| formula | symmetry | case | method | remark | result | measured |
|---|---|---|---|---|---|---|
| rock-salt TiN | Fm-3m | (110) surface, 4.5 Å film | PBEsol | - | work function φ 3.26 eV | TiN (Fm-3m): work function = 4.6 eV |
| rock-salt CaO | Fm-3m | (110) surface, 13.7 Å film | PBE | - | calculated band gap 2.23 eV | bulk CaO (rock-salt, Fm-3m): band gap = 7.09 eV |
| cubic V3Ge | Pm-3n, no. 223 | on the lattice of V3Sn | PBEsol | - | ⟨dNN⟩ 2.523 Å; avg. NN distance at the Ge site (12 neighbors) 2.740 Å | - |
| tetragonal MoP | I41md, no. 109 | - | r2SCAN | - | enthalpy of formation -0.66 eV/atom | - |
| orthorhombic CsOH·4H2O | Amm2, no. 38 | - | PBEsol, harmonic | - | softest optical mode frequency at q = 0 in GGA-PBEsol (negative if unstable) -65 cm⁻¹; highest Γ-point phonon frequency without LO-TO splitting (PBEsol) 3684 cm⁻¹; lowest phonon frequency at cell-doubling q-points (PBEsol, negative if imaginary) -65 cm⁻¹; GGA-PBEsol frequency of the leading phonon instability (negative, 0 if absent) -65 cm⁻¹; maximum phonon frequency (PBEsol) 3685 cm⁻¹ | - |
| tetragonal ThMnCoSn2 | I4/mmm, no. 139 | - | r2SCAN | the magnetic order is undecided | maximum local magnetic moment 4.08 μ_B; magnetisation μ0M 0.00 T; modulus of the electron spin polarization P(EF) 0.0 %; E(lowest non-FM order) − E(FM) -1.4 meV per magnetic atom | - |
| hexagonal TlAcTe2 | P63/mmc, no. 194 | - | r²SCAN, of the electrons alone, at long wavelengths | - | birefringence δ 0.081; refr. index 2.750 | - |
| rhombohedral TlAlO2(0001) slab | R32, no. 155 | - | r2SCAN | - | surface ionization potential (semilocal DFT) 5.22 eV; surface semi-local DFT electron affinity (EA) 2.21 eV | - |